Crystal  Space group  Theory  Result  experiment
CsNaMgTe2  C2/m  r2SCAN+rVV10 shifted to the HSE06 gap  static index of refraction (electronic only) 2.12; ε_∞ 4.49; refractive index at 589 nm 2.25; optical birefringence (λ → ∞) 0.029; birefringence at 589 nm 0.042; ν_d 11  -
cubic BaSnO3  Pm-3m  r2SCAN shifted to the HSE06 gap  static index of refraction (electronic only) 2.00; ε_∞ 4.01; refractive index at 589 nm 2.06; direct absorption onset at α = 1 μm⁻¹ 2.97 eV; calculated blueshift of the absorption onset from the bandgap 0.46 eV; direct absorption onset at α = 10 μm⁻¹ 5.55 eV  refractive index = 2.07, electronic permittivity = 3.39 (single crystal, 298 K, melt-grown, ellipsometry)
Cs2(H3PO4)(SeO4)  P2_1/c  r2SCAN shifted to the HSE06 gap  static index of refraction (electronic only) 1.55; ε_∞ 2.42; refractive index at 589 nm 1.57; optical birefringence (λ → ∞) 0.032; birefringence at 589 nm 0.033; ν_d 67  -
FrI2F  P4/mmm  r2SCAN+rVV10 shifted to the HSE06 gap  static index of refraction (electronic only) 2.00; ε_∞ 4.01; refractive index at 589 nm 2.13; optical birefringence (λ → ∞) 0.786; birefringence at 589 nm 1.015; direct absorption onset at α = 1 μm⁻¹ 3.44 eV  -
Gd5Mo2O12  P1  r2SCAN+U shifted to the HSE06 gap  static index of refraction (electronic only) 2.24; ε_∞ 5.02; refractive index at 589 nm 2.37; optical birefringence (λ → ∞) 0.172; birefringence at 589 nm 0.316; direct absorption onset at α = 1 μm⁻¹ 1.77 eV  -
Mg5TiO4(BO3)2  Pmc2_1  r2SCAN shifted to the HSE06 gap  static index of refraction (electronic only) 1.83; ε_∞ 3.36; refractive index at 589 nm 1.89; optical birefringence (λ → ∞) 0.027; birefringence at 589 nm 0.028; direct absorption onset at α = 1 μm⁻¹ 2.69 eV  -
Rb2S2O3·H2O  C2/m  r2SCAN shifted to the HSE06 gap  static index of refraction (electronic only) 1.66; ε_∞ 2.77; refractive index at 589 nm 1.69; optical birefringence (λ → ∞) 0.109; birefringence at 589 nm 0.121; ν_d 41  -
AcMoO4Br  C2/m  r2SCAN shifted to the HSE06 gap  static index of refraction (electronic only) 1.91; ε_∞ 3.66; refractive index at 589 nm 1.96; optical birefringence (λ → ∞) 0.119; birefringence at 589 nm 0.132; ν_d 27  -
K3PmAc2S6  C2/m  r2SCAN+rVV10 shifted to the HSE06 gap  static index of refraction (electronic only) 2.10; ε_∞ 4.43; refractive index at 589 nm 2.20; optical birefringence (λ → ∞) 0.103; birefringence at 589 nm 0.126; ν_d 16  -
BiCuPtSe3  P2_12_12_1  r2SCAN shifted to the HSE06 gap  static index of refraction (electronic only) 4.34; ε_∞ 18.9; refractive index at 589 nm 4.64; optical birefringence (λ → ∞) 0.281; birefringence at 589 nm 0.270; direct absorption onset at α = 1 μm⁻¹ 1.10 eV  -
Ca7RhN6  Ibam  r2SCAN shifted to the HSE06 gap  static index of refraction (electronic only) 2.82; ε_∞ 7.95; refractive index at 589 nm 2.60; optical birefringence (λ → ∞) 0.660; birefringence at 589 nm 0.689; direct absorption onset at α = 1 μm⁻¹ 1.31 eV  -
gamma-FeO(OH)  Cmc2_1  r2SCAN+U+rVV10 shifted to the HSE06 gap  static index of refraction (electronic only) 2.05; ε_∞ 4.19; refractive index at 589 nm 2.14; optical birefringence (λ → ∞) 0.261; birefringence at 589 nm 0.334; ν_d 15  refractive index = 2.2 (lepidocrocite, γ, at 589 nm, middle principal value); FeO(OH) (goethite, Pnma): size of the birefringence = 0.15 (at 589 nm)
Na3Bi2ScTe6  C2/m  r2SCAN shifted to the HSE06 gap + spin-orbit coupling  static index of refraction (electronic only) 3.46; ε_∞ 12.0; refractive index at 589 nm 3.96; optical birefringence (λ → ∞) 0.588; birefringence at 589 nm 0.718; direct absorption onset at α = 1 μm⁻¹ 1.73 eV  -
Ba2UVO6  R-3m  r2SCAN+U shifted to the HSE06 gap  static index of refraction (electronic only) 2.14; ε_∞ 4.56; refractive index at 589 nm 2.22; direct absorption onset at α = 1 μm⁻¹ 2.81 eV; calculated blueshift of the absorption onset from the bandgap 0.53 eV; direct absorption onset at α = 10 μm⁻¹ 3.52 eV  -
K2Sc2SnS6  C2/m  r2SCAN+rVV10 shifted to the HSE06 gap  static index of refraction (electronic only) 2.31; ε_∞ 5.32; refractive index at 589 nm 2.49; optical birefringence (λ → ∞) 0.219; birefringence at 589 nm 0.345; direct absorption onset at α = 1 μm⁻¹ 2.70 eV  -
Rb2Pu3VO12  P1  r2SCAN shifted to the HSE06 gap  static index of refraction (electronic only) 1.98; ε_∞ 3.91; refractive index at 589 nm 2.07; optical birefringence (λ → ∞) 0.139; birefringence at 589 nm 0.196; direct absorption onset at α = 1 μm⁻¹ 2.70 eV  -